Ta3Pd2 (I4/mmm)
functional: r2SCAN+rVV10
current spin polarization P (majority minus minority): 0.00 %
root-mean-square band velocity at EF: 4.84 10⁵ m/s
ħω_p (minimum over directions): 3.14 eV
ρλ product: 10.9 10⁻¹⁶ Ω m²
resistivity times electron mean free path along the axis where the product is smallest: 8.5 10⁻¹⁶ Ω m²
product of bulk resistivity and mean free path along the least favourable axis: 24.4 10⁻¹⁶ Ω m²

Ta3Te4 (P63/m)
functional: r²SCAN
current spin polarization P (majority minus minority): 0.00 %
ħω_p (minimum over directions): 0.68 eV
maximum plasma frequency (r2SCAN): 3.25 eV
ρλ product: 40.2 10⁻¹⁶ Ω m²
resistivity times electron mean free path along the axis where the product is smallest: 14.8 10⁻¹⁶ Ω m²
product of bulk resistivity and mean free path along the least favourable axis: 280.3 10⁻¹⁶ Ω m²

BiSiSe2 (R-3m)
functional: r2SCAN+rVV10
current spin polarization P (majority minus minority): 0.00 %
root-mean-square band velocity at EF: 8.33 10⁵ m/s
ħω_p (minimum over directions): 4.23 eV
ρλ product: 18.2 10⁻¹⁶ Ω m²
resistivity times electron mean free path along the axis where the product is smallest: 16.1 10⁻¹⁶ Ω m²
product of bulk resistivity and mean free path along the least favourable axis: 24.5 10⁻¹⁶ Ω m²

RbCo2Al9 (P6/mmm)
functional: r²SCAN
current spin polarization P (majority minus minority): 0.00 %
ħω_p (minimum over directions): 2.69 eV
plasma frequency maximized over polarization directions: 4.57 eV
ρλ product: 24.1 10⁻¹⁶ Ω m²
resistivity times electron mean free path along the axis where the product is smallest: 14.3 10⁻¹⁶ Ω m²
product of bulk resistivity and mean free path along the least favourable axis: 36.5 10⁻¹⁶ Ω m²